crystal  space group  functional  result
Hg3SiS2F6  P-3m1  HSE06+D3  unit cell volume (12 atoms) 201.2 Å³
O4RbSe  P-1, triclinic  DFT (PBEsol)  unit cell volume 226.9 Å³; number of formula units Z 2
AlAsIr2Pd2  P4mm, tetragonal  DFT (PBEsol)  unit cell volume (Z = 1) 92.10 Å³
Ca2Ge3Y3  P6_3/mcm, hexagonal  DFT (r2SCAN)  unit cell volume (16 atoms) 413.8 Å³; volume per atom 25.86 Å³